DFT results

r2SCAN + spin-orbit coupling gives p-type transport in Ag2SnTe3 (Cmc21, No. 36) (remark: The undoped crystal's own electrons and holes change the coefficient by 10 μV/K or more up to 10¹⁸ per cm³ at 300 K, up to 10¹⁹ at 600 K and up to 10²⁰ at 900 K, and the second set's often at heavier doping and lower temperature too. Those values, of which some even have their sign reversed, hang on the gap, and on giving electrons and holes the same relaxation time. r2SCAN usually makes a gap too narrow. HSE06 gives these bands a gap of 0.38 eV) a highest power factor over relaxation time (300 K) of 4.2 ×10¹⁰ W/(m K² s), a highest power factor over relaxation time (600 K) of 13 ×10¹⁰ W/(m K² s) and a highest power factor over relaxation time (900 K) of 23 ×10¹⁰ W/(m K² s).

r2SCAN with HSE06 band edges gives the Co(Zr) defect in wurtsalt ZnZrN2 (P3m1, No. 156) an emission width at 300 K (electron capture at charge -1) of 0.46 eV.

LDA predicts that AlBiO3 (C2/m) (+2% biaxial strain in the (001) plane, other dimensions held) has a calculated smallest direct gap of 3.155 eV.

r2SCAN gives SrAg6Zn2 (P4/mmm) a permittivity at 633 nm (ε1) of -19 and a permittivity at 633 nm (ε2) of 8.1.

r2SCAN predicts that Ca6N3I2Br (P-3m1, No. 164) has a distance to the next valence band of 0.00 eV.

r2SCAN predicts that Mn2Be (I4/mcm) has a density of 5.63 g/cm³, an energy above competing phases of 63 meV/atom, a cohesive energy of 3.48 eV/atom and a states at Fermi level of 0.34 per eV per atom.

Boltzmann equation in r2SCAN+U predicts that NiSnO3 (R-3) has a share of the lattice thermal conductivity that is tunnelling between modes at 300 K by the Boltzmann equation in r2SCAN+U of 1.78 % and a mean width of the phonons, as a share of their frequency, at 300 K by the Boltzmann equation in r2SCAN+U of 1.42 %.

HSE06 predicts that the neutral V(Co) defect in Co2Ga2Sn (P-3m1, No. 164) (30-atom cell) has a density of states within about 0.4 eV of the Fermi level of 0.429 states/eV per atom.

LDA predicts that SnO2 (Pbca) has a calculated band gap of 1.04 eV. Experimentally, SnO2 (phase not stated) has a band gap of 3.5 eV (approximate value, undoped n-type).

LAK predicts that KBO2 (R-3c, No. 167) has a formation energy of -2.48 eV per atom. In experiments on KBO2 (R-3c), the formation enthalpy is -994.96 kJ/mol, or -2.578 eV/atom (298 K).

r2SCAN predicts that Ta3Ni2Pt3 (Immm, No. 71) has a reflectance (450 nm) of 53 %, a reflectance (550 nm) of 59 %, a reflectance (633 nm) of 57 % and a reflectance (650 nm) of 56 %.

r2SCAN gives ScZr2N3 (Immm, No. 71) a plasma energy (a) of 7.4 eV, a plasma energy (b) of 7.3 eV and a plasma energy (c) of 6.0 eV.

r2SCAN+rVV10 gives melt-quenched amorphous C40Si25N19H16 (mass density 2.214 g cm⁻³) (remark: a learned potential made the glass) a Young's modulus of 148.957 GPa, a mean coordination of 3.388, a mean bond length of 1.714 Å, a formation energy of -0.080 eV/atom and a pressure of -2.632 GPa.

r2SCAN gives Rb2Y4Cu4S9 (C2/m) an electron density of states mass of 1.4 m_e, an effective density of conduction states at 300 K of 4e+19 per cm³, a distance to the next conduction band of 0.69 eV, a hole mass of 1.4 m_e, a hole density of states mass of 1.7 m_e and an effective density of valence states at 300 K of 5.3e+19 per cm³.

HSE06 predicts that Ba2CeNbO6 (C2/m, No. 12) has a calculated least direct gap of 2.03 eV.

HSE06 gives the Zn(Se) defect in ordered Mg0.5Zn0.5Se (P-4m2, No. 115) (remark: further charges may be stable) a transition level above valence band (0/-1) of 2.91 eV and a transition level below conduction band (0/-1) of 0.03 eV.

r2SCAN with HSE06 band edges predicts that the Cl(O) defect in Bi3Al5O12 (Ia-3d, No. 230) (in the growth that favours it most) has a formation energy with Fermi level in mid gap of 3.60 eV.

r2SCAN gives Zr3CoIr (C2/m, No. 12) a mean Bader basin volume (Zr) of 16.0 Å³, a mean Bader basin volume (Co) of 20.4 Å³ and a mean Bader basin volume (Ir) of 25.7 Å³.

r2SCAN+rVV10 gives CaLa2ScTe4 (P2/m, No. 10) an elastic constant (C46) of 22.2 GPa.

r2SCAN predicts that Li4PbPdO6 (C2) has an electron effective mass of 1.70 electron masses.

r2SCAN+rVV10 gives C2H4AlCl4Cu (Pna21) an electron density of states mass of 2.9 m_e, an effective density of conduction states at 300 K of 1.2e+20 per cm³, a distance to the next conduction band of 0.00 eV, a hole mass of 12 m_e, a hole density of states mass of 13 m_e and an effective density of valence states at 300 K of 1.2e+21 per cm³.

r2SCAN predicts that CeEuN2 (R-3m, No. 166) has a unscreened plasma energy of free electrons of 0.77 eV, a least unscreened plasma energy over polarisations of 0.59 eV, a lowest plasmon of 12.91 eV, a sunlight absorbed by an opaque piece of 69 %, a daylight through a 10 nm film of 47 % and a width of hyperbolic range of 0.00 eV.

r2SCAN gives MgV4S8 (P-1, No. 2) a bulk over shear modulus of 1.52, a longitudinal sound speed of 5.71 km/s, a transverse sound speed of 3.38 km/s, a mean sound speed of 3.75 km/s, a Debye temperature of 423 K and a minimum lattice thermal conductivity of 1.0 W/(m K).

HSE06 gives Na2BiPuS4 (P2/m, No. 10) a calculated band gap of 2.29 eV.

HSE06 predicts that Y4NO3 (Pm-3m, No. 221) has a bulk modulus of 168 GPa.

r2SCAN gives Pt4AgTiCu4 (Pmmm, No. 47) (-1.5% biaxial strain in the (100) plane) a density of states within about 0.2 eV of the Fermi level of 0.456 states/eV per atom, an energy relative to the unstrained cell of 4.292 meV/atom and a mean in-plane stress, positive in tension of -3.332 GPa.

r2SCAN+rVV10 gives Tb6FeBi2 (P-62m) a formation energy of -0.53 eV per atom.

PBEsol predicts that K2BaMnBr6 (P-3m1) (remark: doubtful) has a hole mass (harmonic mean over directions) of 2.112 m_e.

r2SCAN gives Pt2Sn3 on ZnO(0001) an interface energy of 1.14 J/m².

r2SCAN predicts that tin-119 Mössbauer spectra of Y3RhIn3Sn2 (P-62m, No. 189) has an isomer shift against CaSnO3 or SnO2 (Sn) of 1.78 mm/s, a quadrupole splitting (Sn) of 1.24 mm/s, a field gradient Vzz (Sn) of -15.0 ×10²¹ V/m² and a field gradient's asymmetry (Sn) of 0.00.

r2SCAN gives PrAlO3 (R-3c) a field gradient Vzz (Al) of 0.139 ×10²¹ V/m², a field gradient's asymmetry (Al) of 0.00, a quadrupole coupling size (Al) of 0.494 MHz, a highest NQR line (Al) of 0.148 MHz, a field gradient Vzz (O) of 2.09 ×10²¹ V/m² and a field gradient's asymmetry (O) of 0.41.

r2SCAN gives MgBeSi2As4 (I-4) a bulk modulus of 73 GPa.